Mo-Al compound Mo<sub>2</sub>Al (space group P-3m1, #164), (10-11) facet, 6.6 Å thick film / HSE12s (remark: doubtful: it includes the strain energy of another functional's geometry) / surface energy γ: 2.72 J/m2
As<sub>3</sub>Ge<sub>11</sub>Si<sub>18</sub> (space group P1, #1) / DFT-r2SCAN / ρ × λ (worst axis): 85.4 ×10⁻¹⁶ Ω m²
Fe-Co compound Fe<sub>13</sub>Co<sub>3</sub> (space group P4/mmm, #123), (2 0 1) facet / DFT-r2SCAN / surface energy γ: 2.70 J/m2
Pnma Ir3Si4(100) on Pnma CaZrO3(010) / r2SCAN+rVV10 (remark: this method failed a lab check: work of separation) / separation work: 1.85 J/m2
Be<sub>2</sub>C<sub>2</sub>Si (space group P4<sub>2</sub>/nmc, #137) / r2SCAN+rVV10 / average volume per atom: 8.2 Å³/atom
Ag3AuSn (space group Cm) / MACE-MPA-0 (machine-learned potential) / isotropic shear modulus μ (Hill approximation): 16.73 GPa / VRH-averaged elastic modulus E: 46.77 GPa / maximum zone-centre vibrational frequency of the computational cell: 119.0 1/cm / formation energy referenced to the I4/m phases of Ag<sub>4</sub>Sn and Au<sub>4</sub>Sn: -26.79 meV atom⁻¹ / isotropic Poisson ratio (VRH): 0.397 / v<sub>L</sub> (polycrystal): 2.976 km/s
Mg3MoO6 (space group R3) / DFT-PBEsol (remark: without LO-TO splitting) / top zone-centre optical mode: 775 1/cm
La-Cu-Ga compound La<sub>2</sub>CuGa<sub>3</sub> (space group P-6m2, #187) / DFT-r2SCAN / E<sub>f</sub>: -0.64 eV per atom
HoCuAs<sub>2</sub> (holmium copper arsenide) (space group P4/nmm, #129) / DFT-r2SCAN / real part of the relative permittivity at 633 nm: 2.4 / imaginary dielectric function ε<sub>2</sub>(633 nm): 13
TaSe<sub>2</sub> (tantalum selenide) (space group R-3m, #166), (0001) biaxial strain, ε = +3% / optB88-vdW (remark: without LO-TO splitting) / top zone-centre optical mode: 242 1/cm
(11-23) AsInO<sub>3</sub> surface (space group R3m, #160) / DFT-r2SCAN (remark: may be polar) / surface energy γ: 0.80 J/m2
Ta<sub>4</sub>TiC<sub>5</sub> (tantalum titanium carbide) (space group R-3m, #166) / vdW-DF3-opt1 / electronic DOS in a window of about ±0.2 eV centered on the Fermi energy: 0.289 states/eV per atom
Zr6Ni2N (space group C2/m) / DFT-r2SCAN / shear modulus: 54 GPa / elastic modulus (E): 142 GPa
AgAlCr<sub>4</sub>Se<sub>8</sub> (silver aluminum chromium selenide) (space group F-43m, #216) / DFT-r2SCAN / shear modulus: 30.8 GPa / elastic modulus (E): 81.3 GPa / Poisson's coefficient ν: 0.32 / density: 5.38 g/cm^3 / bulk modulus (K): 75.7 GPa / universal anisotropic index: 0.23
Ca-Rh-Pd-Sn compound Ca<sub>2</sub>RhPd<sub>3</sub>Sn<sub>4</sub> (space group P-4m2, #115) / DFT-r2SCAN / interband contribution to ε<sub>2</sub> at 0.5 eV: 50 / interband contribution to ε<sub>2</sub> at 0.75 eV: 50 / interband contribution to ε<sub>2</sub> at 1 eV: 38 / interband contribution to ε<sub>2</sub> at 1.25 eV: 32 / interband contribution to ε<sub>2</sub> at 1.5 eV: 23 / interband contribution to ε<sub>2</sub> at 2 eV: 11
P<sub>2</sub>ScSe<sub>7</sub>Tl (space group C2, #5) / r2SCAN + spin-orbit coupling / band gap E<sub>g</sub> including spin-orbit coupling (r2SCAN): 1.65 eV
ordered RuSb<sub>0.5</sub>As<sub>1.5</sub> (space group Pm, #6) / DFT-r2SCAN / maximum longitudinal piezoelectric coefficient e<sub>33</sub>*: 0.19 C/m² / maximum longitudinal piezoelectric coefficient d<sub>33</sub>*: 0.7 pC/N / highest shear-mode piezoelectric charge coefficient: 1.6 pC/N / absolute value of the hydrostatic piezoelectric modulus d<sub>h</sub>: 0.6 pC/N / maximum g<sub>33</sub> over all directions: 2.3 mV m/N / (k_t²)_max: 0.0 %
GaN (gallium nitride), Cd<sub>Ga</sub>–Si<sub>Ga</sub> center / DFT-HSE06 / E<sub>bind</sub> (positive means attraction) for Cd<sub>Ga</sub><sup>0</sup> + Si<sub>Ga</sub><sup>+</sup> ⇌ (Cd<sub>Ga</sub>-Si<sub>Ga</sub>)<sup>+</sup>: 0.25 eV / E<sub>bind</sub> (positive means attraction) for Cd<sub>Ga</sub><sup>-</sup> + Si<sub>Ga</sub><sup>+</sup> ⇌ (Cd<sub>Ga</sub>-Si<sub>Ga</sub>)<sup>0</sup>: 0.62 eV
AlC<sub>2</sub>NSi<sub>2</sub> (space group Cmc2<sub>1</sub>, #36) / DFT-r2SCAN / computed E<sub>g</sub> (direct): 3.79 eV
HfRuNiSi<sub>2</sub> (hafnium ruthenium nickel silicide) (space group I-4m2, #119) / GAM / lowest zone-centre optic mode frequency (negative when imaginary): 161.9 1/cm
Bi<sub>2</sub>CuTaO<sub>6</sub> (bismuth copper tantalum oxide) (space group P2<sub>1</sub>/c, #14) / DFT-r2SCAN / electron band mass: 0.59 mₑ
AgAlSe<sub>2</sub> (silver aluminum selenide) (space group P4<sub>2</sub>/m, #84), at 300 kelvin / r2SCAN+rVV10 / frequency below which phonons contribute 50% of κ<sub>L</sub>: 66 1/cm / frequency below which phonons contribute 90% of κ<sub>L</sub>: 149 1/cm
La<sub>2</sub>RhCu<sub>3</sub>As<sub>4</sub> (lanthanum rhodium copper arsenide) (space group P-4m2, #115) / DFT-r2SCAN / 5d orbital population per La atom (occupied states): 2.2 / 4f orbital population per La atom (occupied states): 0.2 / DOS-weighted average of E − E<sub>F</sub> over occupied La 4f states: -1.93 eV / 4d orbital population per Rh atom (occupied states): 8.4 / DOS-weighted average of E − E<sub>F</sub> over occupied Rh 4d states: -2.35 eV / 3d orbital population per Cu atom (occupied states): 9.7
Mn<sub>2</sub>Ni<sub>5</sub>Si (manganese nickel silicide) (space group Pbam, #55), V<sub>Mn</sub><sup>0</sup>, Mn-rich / DFT-r2SCAN / formation energy: 2.04 eV
Ti-Mo-Al compound Ti<sub>2</sub>Mo<sub>6</sub>Al (space group C2/m, #12) / DFT-r2SCAN / intensity reflection coefficient at 450 nm: 58 % / intensity reflection coefficient at 550 nm: 60 % / intensity reflection coefficient at 633 nm: 61 % / intensity reflection coefficient at 650 nm: 61 %
As<sub>2</sub>HfMnO<sub>8</sub> (space group I-4m2, #119) / r2SCAN+U / B/G: 2.31 / longitudinal speed of sound: 6.58 km/s / transverse sound velocity: 3.44 km/s / Debye velocity: 3.85 km/s / Debye temperature: 505 K / glass limit of κ<sub>lat</sub>: 1.5 W/m-K
Sc-Ti-Pt compound Sc<sub>3</sub>TiPt<sub>4</sub> (space group I4/mmm, #139) / DFT-r2SCAN / real part of the relative permittivity at 633 nm: -9.0 / imaginary dielectric function ε<sub>2</sub>(633 nm): 8.4
BiScTe3 (space group R3m) / r2SCAN + spin-orbit coupling (remark: The undoped crystal's own electrons and holes change the coefficient by 10 μV/K or more up to 10¹⁹ per cm³ at 300 K, up to 10¹⁹ at 600 K and up to 10²⁰ at 900 K, and the second set's often at heavier doping and lower temperature too. Those values hang on the gap, and on giving electrons and holes the same relaxation time. r2SCAN usually makes a gap too narrow. HSE06 gives these bands a gap of 0.02 eV) / undoped electrical conductivity over relaxation time along the a axis at 300 K: 0.88 ×10¹⁸ per Ω m s / undoped electrical conductivity over relaxation time along the a axis at 600 K: 2.3 ×10¹⁸ per Ω m s / undoped electrical conductivity over relaxation time along the a axis at 900 K: 4.4 ×10¹⁸ per Ω m s / intrinsic c-axis conductivity per unit relaxation time (σ<sub>c</sub>/τ) at T = 300 K: 0.26 ×10¹⁸ per Ω m s / intrinsic c-axis conductivity per unit relaxation time (σ<sub>c</sub>/τ) at T = 600 K: 0.71 ×10¹⁸ per Ω m s / intrinsic c-axis conductivity per unit relaxation time (σ<sub>c</sub>/τ) at T = 900 K: 1.3 ×10¹⁸ per Ω m s
Li6Fe5CoAs6 (space group C222), (001) surface / DFT-r2SCAN / vacuum work function: 2.94 eV
tetragonal PdS, Nd substituting for Pd, 4j, frac. coords. 0.47 0.26 0 / r2SCAN with HSE06 band edges (remark: further charges may be stable; 4f levels left out) / trap level E<sub>t</sub> − E<sub>v</sub> (+/0): 0.83 eV / donor ionization energy (+/0): 0.02 eV
Cr-Ru compound Cr<sub>4</sub>Ru (space group I4/m, #87), (001) biaxial strain, ε = -2% / WC / computed E<sub>g</sub>: 0.00 eV
Y4SiAsS2 (space group P2/m) / DFT-r2SCAN / elastic constant C<sub>11</sub>: 149 GPa / elastic constant C<sub>12</sub>: 41.8 GPa / elastic constant C<sub>13</sub>: 50.7 GPa / elastic constant C<sub>22</sub>: 152 GPa / elastic constant C<sub>23</sub>: 53.8 GPa / elastic constant C<sub>33</sub>: 143 GPa